Simulation summary

crystal & symmetry & functional & remark & result \\
\hline
monoclinic Ca$_{2}$Cu$_{2}$Ga & #15 & SevenNet-0 (machine-learned potential) & - & cell volume 418.5 Å³; number of formula units Z 4; volume per atom 20.92 Å³ \\
tetragonal TiNb$_{3}$Ru$_{4}$ & #123 & SevenNet-0 (machine-learned potential) & - & unit cell volume 126.4 Å³; number of atoms in the cell 8 \\
Sc6In2CN & P4/mmm & MS1 & - & volume of the unit cell 185.0 Å³; number of formula units Z 1 \\
CsCl-type LaHg & Pm-3m & PBEsol & - & unit cell volume 56.50 Å³; number of atoms in the cell 2 \\
orthorhombic ZrHf$_{2}$NbN$_{4}$ & #65 & PET-MAD-S 1.6 (machine-learned potential) & - & volume of the conventional unit cell 185.0 Å³; number of formula units Z 2; volume per atom 11.56 Å³ \\
rhombohedral Ra$_{2}$AcSbO$_{6}$ & #148 & r2SCAN & - & conventional cell volume (hexagonal axes) 519.6 Å³; number of formula units Z 3 \\
hexagonal Pd$_{2}$Ge & - & PBEsol & - & unit cell volume (Z = 3) 132.6 Å³; volume per atom 14.74 Å³ \\
rhombohedral ordered Mg$_{0.5}$Zn$_{1.5}$Pt$_{3}$Si & #160 & PBEsol & - & unit-cell volume (hexagonal axes, 36 atoms) 553.4 Å³ \\
monoclinic InPt$_{2}$Si$_{2}$ & #12 & r2SCAN & - & unit cell volume 171.4 Å³; number of atoms in the cell 10 \\
tetragonal ZrCoZn$_{5}$ & #123 & r2SCAN & - & cell volume V (Z = 1) 110.6 Å³; volume per atom 15.80 Å³ \\
cubic Ti$_{8}$Mo$_{4}$Ni$_{3}$Rh & #221 & PET-OMat-S (machine-learned potential) & - & unit cell volume 235.5 Å³; number of atoms in the cell 16 \\
monoclinic Na$_{2}$USnS$_{4}$ & #10 & r2SCAN & - & conventional cell volume 190.7 Å³; number of atoms in the cell 8 \\
hexagonal W$_{6}$B$_{4}$N$_{13}$ & #174 & r2SCAN & - & volume of the unit cell 247.0 Å³; number of formula units Z 1 \\
trigonal Al$_{2}$Th$_{4}$N$_{3}$ & #164 & PBEsol & - & unit cell volume 174.1 Å³; number of atoms in the cell 9 \\
BaGaSb & P3m1 & r2SCAN+rVV10 & - & unit cell volume (3 atoms) 95.34 Å³; volume per atom 31.78 Å³ \\
Na2InBiCl6 & R3 & r2SCAN & - & unit cell volume (hexagonal axes, Z = 3) 871.7 Å³ \\
cubic TiMo$_{3}$ & #225 & r2SCAN & - & unit cell volume 249.7 Å³; number of atoms in the cell 16 \\
ZnInAl & P4/nmm & r2SCAN & - & unit cell volume (6 atoms) 114.2 Å³; volume per atom 19.03 Å³ \\
hexagonal copper(II) selenide & #186 & PBE & - & cell volume (Z = 2) 83.63 Å³ \\
NaInO2 & R-3m & RPBE & - & volume of the unit cell (hexagonal axes, 12 atoms) 160.9 Å³; volume per atom 13.41 Å³ \\
orthorhombic Ga$_{4}$PAsSb$_{2}$ & #38 & TM & doubtful: the cell isn't fully relaxed & volume of the unit cell 392.9 Å³; number of formula units Z 2 \\
orthorhombic Sc$_{2}$Pd$_{3}$Si$_{2}$ & #55 & r2SCAN & - & cell volume V (14 atoms) 225.5 Å³; volume per atom 16.11 Å³ \\
cubic Ti$_{3}$TaO & #221 & LDA+U & - & unit-cell volume 71.86 Å³; number of atoms in the cell 5 \\
Rh2ZnGa & P4/mmm & BEEF-vdW & - & volume of the conventional unit cell 56.13 Å³; number of formula units Z 1; volume per atom 14.03 Å³ \\
tetragonal Ba$_{3}$Sr$_{3}$La$_{2}$In$_{8}$ & #139 & HSE06 & - & cell volume V 1118 Å³; number of formula units Z 2; volume per atom 34.94 Å³ \\
tetragonal zinc sulfate & #82 & MS2 & - & cell volume 179.1 Å³; number of atoms in the cell 12 \\
hexagonal titanium nitride & #194 & HSE12 & - & volume of the unit cell (Z = 2) 38.59 Å³ \\
tetragonal La$_{3}$CuN & #127 & r2SCAN+rVV10 & - & unit cell volume 246.5 Å³; number of formula units Z 2 \\
rhombohedral Cd$_{3}$Zn$_{2}$S$_{3}$Se$_{2}$ & #160 & PBEsol & - & volume of the conventional unit cell (hexagonal axes) 713.8 Å³; number of formula units Z 3; volume per atom 23.79 Å³ \\
orthorhombic Ti$_{3}$Zn$_{2}$Ga$_{2}$ & #65 & r2SCAN & - & cell volume V (14 atoms) 213.1 Å³; volume per atom 15.22 Å³ \\
orthorhombic RuSb$_{4}$ & #20 & r2SCAN+D3(BJ) & - & unit cell volume 501.8 Å³; number of atoms in the cell 20 \\
La3LuCu28O48 & Fm-3 & r2SCAN+U & - & conventional cell volume 3088 Å³; number of atoms in the cell 320; volume per atom 9.650 Å³ \\